Computed values

r2SCAN predicts that Ti3AuC2 MAX phase has a bulk modulus K of 189 GPa. r2SCAN gives Sc3AsTe2 [C2/m] a bulk modulus K of 72 GPa. r²SCAN+rVV10 predicts that Ag3Hg2In3Te8 [P-4] has a bulk modulus K of 44 GPa. r2SCAN gives Zn3(HPO4)(SeO3)2·H2O [P-1] a bulk modulus K of 59 GPa. r2SCAN gives Sc8C4N [R-3m] a bulk modulus K of 111 GPa. r2SCAN predicts that ScTaIr6 [P4/mmm] has a bulk modulus K of 301 GPa. r2SCAN predicts that ScHfAu [P4mm] has a bulk modulus K of 108 GPa. r2SCAN gives Fe4Ni3 [P6/mmm] a bulk modulus K of 187 GPa. r2SCAN predicts that CaMgS2 [R-3m] has a bulk modulus K of 70 GPa. r2SCAN predicts that tetragonal lead tellurite has a bulk modulus K of 36 GPa. MACE-MPA-0 (machine-learned potential) predicts that SrPt2GaAl [I-4m2] has a bulk modulus K of 81 GPa. r²SCAN+rVV10 gives alpha-lanthanum a bulk modulus K of 23 GPa. As measured, it has a bulk modulus of 27.9 GPa (dhcp, 300 K). r²SCAN+U gives AgCr(SO4)2 [C2/m] a bulk modulus K of 53 GPa. r2SCAN predicts that La12Fe6Sn [Im-3] has a bulk modulus K of 37 GPa. r2SCAN gives La2TaRh3As4 [P-4m2] a bulk modulus K of 135 GPa. r2SCAN gives Hf2TiNi4Sb4 [I-42m] a bulk modulus K of 123 GPa. r²SCAN+U predicts that Rh2WO6 [Pbcn] has a bulk modulus K of 241 GPa. r²SCAN+rVV10 predicts that BaTi(BO3)2 (barium titanium borate) [P63/m] has a bulk modulus K of 112 GPa. r²SCAN+rVV10 gives CdZnAsI [Pna21] a bulk modulus K of 35 GPa. r2SCAN gives Y3Mg3PdCuAl [P-6] a bulk modulus K of 65 GPa. MACE-MPA-0 (machine-learned potential) gives Cs2ThI6 [Fm-3m] a bulk modulus K of 6 GPa. r2SCAN predicts that YNi4In6 [I-42m] has a bulk modulus K of 98 GPa. r2SCAN gives ZrCu4Ga [F-43m] a bulk modulus K of 146 GPa. r2SCAN gives FeOsZn [P4/nmm] a bulk modulus K of 170 GPa. PBEsol predicts that VTaMoIr [F-43m] has a bulk modulus K of 271 GPa. PBEsol gives Nb4CuAl [I422] a bulk modulus K of 177 GPa. PBEsol predicts that V3Ta5 [P4/mmm] has a bulk modulus K of 201 GPa. r2SCAN predicts that LiCl (lithium chloride) [P63mc] has a bulk modulus K of 26 GPa. In experiments on LiCl (Fm-3m), the bulk modulus is 29.9 GPa (ultrasonic). r2SCAN predicts that LaMgAu2Zn2 [P-3m1] has a bulk modulus K of 85 GPa. r²SCAN+rVV10 gives Cu2ZnSiSe2S2 [C2] a bulk modulus K of 82 GPa. r2SCAN gives PbSi29N40 [Pm] a bulk modulus K of 246 GPa. PBEsol predicts that RbPuCO5 [P63/mmc] has a bulk modulus K of 32 GPa.